formula; space group; method; result
Ba₂PdAu₃Zn₄; P4̄m2, no. 115; r2SCAN; "Pd NQCC (absolute value) 118 MHz; highest Pd NQR frequency 35.3 MHz"
Co₂TiGe; P6₃/mmc, no. 194; r2SCAN; "Ti NQCC (absolute value) 8.28 MHz; highest Ti NQR frequency 1.77 MHz; Ge-site Vzz 10.8 ×10²¹ V/m²; ηQ(Ge) 0.17; Ge NQCC (absolute value) 51.0 MHz; highest Ge NQR frequency 8.48 MHz"
C₁₂H₁₅NO₈S; P2₁, no. 4; r2SCAN+rVV10; "S NQCC (absolute value) 13.1 MHz; highest S NQR frequency 6.62 MHz"
Na₂MgGeSe₄; I4̄2m, no. 121; r2SCAN; "Mg NQCC (absolute value) 4.71 MHz; highest Mg NQR frequency 1.41 MHz; Ge-site Vzz -0.84 ×10²¹ V/m²; ηQ(Ge) 0.00; Ge NQCC (absolute value) 4.00 MHz; highest Ge NQR frequency 0.666 MHz"
BaNi(PO₄)₂; P3̄, no. 147; r2SCAN+U; "Ni NQCC (absolute value) 4.90 MHz; highest Ni NQR frequency 2.45 MHz; P-site Vzz -1.35 ×10²¹ V/m²; ηQ(P) 0.00"
C₇H₁₄ClNO₆; P1̄, no. 2; r2SCAN+rVV10; "Cl NQCC (absolute value) 6.30 MHz; highest Cl NQR frequency 3.29 MHz"
Hf₂In₄Ga; P4/mbm, no. 127; r2SCAN; "In NQCC (absolute value) 327 MHz; highest In NQR frequency 51.2 MHz; Ga-site Vzz -10.3 ×10²¹ V/m²; ηQ(Ga) 0.86; Ga NQCC (absolute value) 42.5 MHz; highest Ga NQR frequency 23.7 MHz"
Mg2Rh3Ga; Cmmm; r2SCAN; "Ga NQCC (absolute value) 9.89 MHz; highest Ga NQR frequency 5.31 MHz"
Mg2Ni3Ir; P63/mmc; r2SCAN; "Ni NQCC (absolute value) 4.01 MHz; highest Ni NQR frequency 2.01 MHz"
Sr₂NiRh₃Sn₄; P4̄m2, no. 115; r2SCAN; "Ni NQCC (absolute value) 2.95 MHz; highest Ni NQR frequency 1.47 MHz"
Na₃CeSb₃Se₈; R3̄m, no. 166; r2SCAN+rVV10; "Sb NQCC (absolute value) 26.6 MHz; highest Sb NQR frequency 7.73 MHz"
BaNi2Ga; P63/mmc; r2SCAN; "Ni NQCC (absolute value) 18.1 MHz; highest Ni NQR frequency 9.05 MHz; Ga-site Vzz 13.2 ×10²¹ V/m²; ηQ(Ga) 0.00; Ga NQCC (absolute value) 54.7 MHz; highest Ga NQR frequency 27.3 MHz"
Ta₂NiIr; P4/mmm, no. 123; r2SCAN; "Ni NQCC (absolute value) 15.3 MHz; highest Ni NQR frequency 7.66 MHz"
NiTiS2; Pnma; r2SCAN; "Ti NQCC (absolute value) 6.48 MHz; highest Ti NQR frequency 1.31 MHz"
CsBiP2S6; P21; r2SCAN+rVV10; "Bi NQCC (absolute value) 129 MHz; highest Bi NQR frequency 20.6 MHz"
HfMo₂Al₂; P4/mbm, no. 127; r2SCAN; "Mo NQCC (absolute value) 5.11 MHz; highest Mo NQR frequency 1.53 MHz; Al-site Vzz 0.54 ×10²¹ V/m²; ηQ(Al) 0.23; Al NQCC (absolute value) 1.93 MHz; highest Al NQR frequency 0.572 MHz"
SrMgO₂; Pnma, no. 62; r2SCAN; "Mg NQCC (absolute value) 6.88 MHz; highest Mg NQR frequency 2.02 MHz"
SrIrInSn; R3m, no. 160; r2SCAN; "In NQCC (absolute value) 182 MHz; highest In NQR frequency 30.3 MHz; Sn-site Vzz 21.8 ×10²¹ V/m²; ηQ(Sn) 0.00"
Cu₂In₂SeS₃; C2, no. 5; r2SCAN; "In NQCC (absolute value) 11.9 MHz; highest In NQR frequency 1.84 MHz; Se-site Vzz -16.7 ×10²¹ V/m²; ηQ(Se) 0.40"
Sc₃GaO; C2/m, no. 12; r2SCAN; "O NQCC (absolute value) 2.02 MHz; highest O NQR frequency 0.598 MHz"
TiCoNiRh; Pmmm; r2SCAN; "Co NQCC (absolute value) 24.0 MHz; highest Co NQR frequency 5.13 MHz; Ni-site Vzz -1.90 ×10²¹ V/m²; ηQ(Ni) 0.65; Ni NQCC (absolute value) 7.44 MHz; highest Ni NQR frequency 3.98 MHz"
W₃MoAl; C2/m, no. 12; r2SCAN; "Al NQCC (absolute value) 2.56 MHz; highest Al NQR frequency 0.762 MHz"
Sr₂CaIrO₆; Fm3̄m, no. 225; r2SCAN; "Ca NQCC (absolute value) 0.133 MHz; highest Ca NQR frequency 0.029 MHz; O-site Vzz 5.65 ×10²¹ V/m²; ηQ(O) 0.05; O NQCC (absolute value) 3.50 MHz; highest O NQR frequency 1.05 MHz"
TaNbRhCu; Pmmm, no. 47; r2SCAN; "Cu NQCC (absolute value) 7.13 MHz; highest Cu NQR frequency 3.59 MHz"